Simulation summary

BaCaSn (F-43m) by r²SCAN → net spin moment 0.00 Bohr magnetons per atom
ZnSi2P2 (I41/amd) by r²SCAN → net spin moment 0.00 Bohr magnetons per atom
InAlTeO6 (P42nm) by r²SCAN → net spin moment 0.00 Bohr magnetons per atom
K3Ti2F9 (C2) by r2SCAN+U (remark: the magnetic order is undecided) → net spin moment 0.14 Bohr magnetons per atom